Task: estimate the DFT (PBEsol) result for Cs2TiF6 (P-3m1).
Answer: frequency of the lowest Γ-point optical mode (negative values denote imaginary frequencies) 53.69 cm^-1

Task: estimate the r2SCAN meta-GGA result for AgCuGeHgS4 (I-4).
Answer: frequency of the lowest Γ-point optical mode (negative values denote imaginary frequencies) 31.41 cm^-1

Q: What does MACE-MPA-0 (machine-learned potential) give for Ba2GaPd3 (Pmm2)?
A: The frequency of the lowest Γ-point optical mode (negative values denote imaginary frequencies) is 47.97 cm^-1.

Task: estimate the DFT-LDA result for Se5Zr (Cmcm) (remark: doubtful).
Answer: frequency of the lowest Γ-point optical mode (negative values denote imaginary frequencies) 15.33 cm^-1

Q: What does DFT (PBEsol) give for Nb2Ru (P-3m1) (in the unit cell of Hf2Ru)?
A: The frequency of the lowest Γ-point optical mode (negative values denote imaginary frequencies) is 122.8 cm^-1.

Task: estimate the rVV10 result for BaO (P63mc) (in the unit cell of PbO).
Answer: frequency of the lowest Γ-point optical mode (negative values denote imaginary frequencies) 31.68 cm^-1

Task: estimate the HSEsol result for TaPt2 (Immm) (at 12 GPa).
Answer: frequency of the lowest Γ-point optical mode (negative values denote imaginary frequencies) 123.5 cm^-1

Q: What does r2SCAN meta-GGA give for Au2CdGeS3Se (Cm)?
A: The frequency of the lowest Γ-point optical mode (negative values denote imaginary frequencies) is 17.07 cm^-1.

Q: What does DFT (PBEsol) give for C4HfSiTi6 (P-6m2)?
A: The frequency of the lowest Γ-point optical mode (negative values denote imaginary frequencies) is 37.47 cm^-1, the ρab (phonon-limited, 300 K) is 22.29 μΩ-cm, the phonon-limited electrical resistivity ρc at 300 K is 143.8 μΩ-cm, the electron-phonon coupling constant λ is 0.306 and the electron mean free path at 300 K is 8.707 nm.

Q: What does DFT (PBEsol) give for Cu5Pd (R32)?
A: The frequency of the lowest Γ-point optical mode (negative values denote imaginary frequencies) is 97.96 cm^-1.

Q: What does DFT (PBEsol) give for AgPd2Sc (P4/mmm)?
A: The frequency of the lowest Γ-point optical mode (negative values denote imaginary frequencies) is 132.2 cm^-1, the ρab (phonon-limited, 300 K) is 13.26 μΩ-cm, the phonon-limited electrical resistivity ρc at 300 K is 13.22 μΩ-cm, the electron-phonon coupling constant λ is 0.070 and the electron mean free path at 300 K is 50.10 nm.

Task: estimate the DFT (PBEsol) result for BeSTe2Zn2 (P63mc).
Answer: frequency of the lowest Γ-point optical mode (negative values denote imaginary frequencies) 29.10 cm^-1

Q: What does DFT (PBEsol) give for ordered Mg0.2Zn0.8Se0.4Te0.6 (R3m) (-2% uniaxial deformation along [1-100])?
A: The frequency of the lowest Γ-point optical mode (negative values denote imaginary frequencies) is 25.10 cm^-1.

Task: estimate the r2SCAN meta-GGA result for Sr4Sb2O (I4mm) (-1% uniaxial strain along [001]).
Answer: frequency of the lowest Γ-point optical mode (negative values denote imaginary frequencies) 25.70 cm^-1, average ε∞ 7.181 and long-wavelength refractive index n∞ averaged over polarisation directions 2.680

Q: What does optPBE-vdW give for AlAuPt2 (P4/mmm) (in the unit cell of Pt2CuAl)?
A: The frequency of the lowest Γ-point optical mode (negative values denote imaginary frequencies) is 87.88 cm^-1.

Task: estimate the DFT (PBEsol) result for CuIn5S4Se4 (P-42m).
Answer: frequency of the lowest Γ-point optical mode (negative values denote imaginary frequencies) 42.07 cm^-1, lattice thermal conductivity (κxx + κyy + κzz)/3 at 300 K 3.087 W/(m·K), κ_lat ⊥ c at 300 K 3.305 W/(m·K), lattice thermal conductivity κL along c at 300 K 2.649 W/(m·K) and mean κ_lat of the monoisotopic crystal at T = 300 K 3.108 W/(m·K)

Task: estimate the DFT (PBEsol) result for Br6PdSr (R-3).
Answer: frequency of the lowest Γ-point optical mode (negative values denote imaginary frequencies) 47.96 cm^-1

Task: estimate the PET-OMAD-S (machine-learned potential) result for CsGe2KPd (P-6m2) (under biaxial strain of +2% in the (10-10) plane, other dimensions fixed).
Answer: frequency of the lowest Γ-point optical mode (negative values denote imaginary frequencies) 16.87 cm^-1

Q: What does r2SCAN meta-GGA give for CaC2-II (C2/c)?
A: The frequency of the lowest Γ-point optical mode (negative values denote imaginary frequencies) is 95.38 cm^-1.

Q: What does r2SCAN+rVV10 give for h-BN (P63/mmc) (under +1.2% shear between [11-20] and [0001])?
A: The frequency of the lowest Γ-point optical mode (negative values denote imaginary frequencies) is 52.74 cm^-1.

Q: What does BEEF-vdW give for CaCs2F2H2 (I4/mmm) (P = 1 GPa)?
A: The frequency of the lowest Γ-point optical mode (negative values denote imaginary frequencies) is 50.28 cm^-1.

Q: What does PET-MAD-S 1.6 (machine-learned potential) give for Br6CsI (R-3)?
A: The frequency of the lowest Γ-point optical mode (negative values denote imaginary frequencies) is 32.29 cm^-1.

Q: What does DFT (PBEsol) give for Ag3GeZr2 (Pmm2)?
A: The frequency of the lowest Γ-point optical mode (negative values denote imaginary frequencies) is 52.54 cm^-1.

Task: estimate the DFT (PBEsol) result for Na2SrOsO6 (Fm-3m).
Answer: frequency of the lowest Γ-point optical mode (negative values denote imaginary frequencies) -142.6 cm^-1